Q: What does r2SCAN give for Rh₃Sn (space group #194)?
A: The ε_1 at 633 nm is -4.4 and the ε_2 at 633 nm is 29.

Q: What does r2SCAN give for Co₃RhAl₄ (space group #123)?
A: The ε_1 at 633 nm is 1.1 and the ε_2 at 633 nm is 16.

Q: What does r2SCAN give for La₂Pd₄Zn₃In (space group #115)?
A: The ε_1 at 633 nm is -7.0 and the ε_2 at 633 nm is 11.

Task: estimate the r²SCAN+rVV10 result for BaBiP (space group #63).
Answer: ε_1 at 633 nm -4.3 and ε_2 at 633 nm 2.5

Q: What does r2SCAN give for Ni2RuZnC (space group P4/mmm)?
A: The ε_1 at 633 nm is -3.0 and the ε_2 at 633 nm is 25.

Task: estimate the r2SCAN result for ScSn (space group I41/amd).
Answer: ε_1 at 633 nm 7.0 and ε_2 at 633 nm 26

Q: What does r2SCAN give for NiCuSn (space group #131)?
A: The ε_1 at 633 nm is 2.7 and the ε_2 at 633 nm is 12.

Task: estimate the r2SCAN result for Ba₃Pd₈Au (space group #160).
Answer: ε_1 at 633 nm 6.6 and ε_2 at 633 nm 18